First-principles data

Within r2SCAN, MoSi2-type Ni<sub>2</sub>Ta is found to have a superconducting Tc (mu* = 0.10) of 0.11 K and a superconducting Tc (mu* = 0.16) of 0.00 K.
rhombohedral C<sub>3</sub>Ta<sub>4</sub> (R3m) was studied in r2SCAN, where its superconducting Tc (mu* = 0.10) equals 0.00 K and its superconducting Tc (mu* = 0.16) equals 0.00 K.
Within r2SCAN, ScAg4 (I4/m) is found to have a superconducting Tc (mu* = 0.10) of 0.00 K and a superconducting Tc (mu* = 0.16) of 0.00 K.